Calculated properties

Calculations on ordered inverse spinel dizinc stannate [P4_122, no. 91] with r2SCAN meta-GGA yield an average on-site force constant of Zn of 150 N/m, an average on-site force constant of Sn of 438 N/m and an average on-site force constant of O of 206 N/m.

With r2SCAN meta-GGA, we obtain for Ca2 O10 P2 U1 [C2/m, no. 12] a calculated E_gap of 2.24 eV.

Calculations on Cd3 Mg1 S4 [P-43m, no. 215] with LAK yield a calculated Eg (direct) of 2.338 eV.

With r2SCAN meta-GGA, we obtain for Ba1 Ir1 Mg3 [Pm-3m, no. 221] an electric field gradient Vzz at Ba of 0.00 ×10²¹ V/m², an electric field gradient Vzz at Mg of -3.90 ×10²¹ V/m², a Mg-site field-gradient asymmetry parameter of 0.00, an absolute value of the nuclear quadrupole coupling constant of magnesium of 18.8 MHz, a maximum magnesium nuclear quadrupole resonance (NQR) frequency of 5.63 MHz and an electric field gradient Vzz at Ir of 0.00 ×10²¹ V/m².